MS0 predicts that Co3In (Pm-3m) has a magnetic moment of 4.24 μB per formula unit.
r2SCAN+rVV10 predicts that H2TeO4 (P2_1/c) has a net magnetic moment of 0.00 μB/formula unit.
r2SCAN+rVV10 predicts that Li4ICl3 (Pm-3m) has a total magnetic moment of 0.00 μB per formula unit.
r²SCAN gives BiGaO3 (R3c) a total magnetic moment of 0.00 μB/formula unit.